[r2SCAN meta-GGA] tetragonal LiTiSi in No. 129: formation energy from the elements = -0.45 eV per atom
[r2SCAN meta-GGA] cubic BaPd₁₂B₄ in No. 204: formation energy from the elements = -0.21 eV per atom
[r²SCAN+rVV10] Re3Se3SBr in P-1: formation energy from the elements = -0.52 eV per atom
[r2SCAN meta-GGA] monoclinic LiIrO₃ in No. 12: formation energy from the elements = -1.17 eV per atom
[r²SCAN+rVV10] hexagonal La₃Au₂Sb₃ in No. 187: formation energy from the elements = -1.18 eV per atom
[AM05] cubic LiPt₇ in No. 225: formation energy from the elements = -0.23 eV per atom
[r²SCAN+rVV10] trigonal lanthanum oxytelluride (La₂O₂Te) in No. 164: formation energy from the elements = -3.23 eV per atom
[r2SCAN meta-GGA] hexagonal RbCu₃Te₃ in No. 176: formation energy from the elements = -0.24 eV per atom
[r2SCAN meta-GGA] tetragonal CsRh₂P₂ in No. 139: formation energy from the elements = -0.87 eV per atom
[HSE06 hybrid DFT] trigonal TlAsO₃ in No. 162: formation energy from the elements = -1.16 eV per atom
[DFT-LDA] hexagonal Mg₈Zr₂As₃Se₇ in No. 187: formation energy from the elements = -1.16 eV per atom
[r²SCAN+rVV10] rhombohedral Ga₂PTe in No. 160: formation energy from the elements = -0.40 eV per atom
[r²SCAN+rVV10] trigonal BiCmBr₆ in No. 163: formation energy from the elements = -1.41 eV per atom
[r2SCAN meta-GGA] orthorhombic HfNiGe in No. 62, spin-unpolarized: formation energy from the elements = -0.77 eV per atom
[r²SCAN+rVV10] KPH2Se2 in C2/c: formation energy from the elements = -0.50 eV per atom
[r2SCAN meta-GGA] trigonal NaInV₂Cl₆ in No. 149: formation energy from the elements = -1.59 eV per atom
[r2SCAN meta-GGA] tetragonal Na₂HgO₂ in No. 139: formation energy from the elements = -1.22 eV per atom
[r²SCAN+rVV10] monoclinic Mn₃(NH₃)Se₃ in No. 11: formation energy from the elements = -0.68 eV per atom
[r2SCAN meta-GGA] tetragonal Fe₂CoGa in No. 123: formation energy from the elements = -0.06 eV per atom
[r2SCAN meta-GGA] K2Co(CO3)2 in R-3m: formation energy from the elements = -1.66 eV per atom
[r2SCAN meta-GGA] hexagonal Rh₆PbGe₄ in No. 187: formation energy from the elements = -0.45 eV per atom
[r²SCAN+U] tetragonal CoFe(AsO₄)₂ in No. 81: formation energy from the elements = -1.36 eV per atom
[PET-MAD-S 1.6+D3(BJ) (machine-learned potential)] trigonal InGaSSe in No. 156: formation energy from the elements = -0.70 eV per atom
[r2SCAN meta-GGA] cubic Pa₄Sb₃ in No. 220: formation energy from the elements = -0.49 eV per atom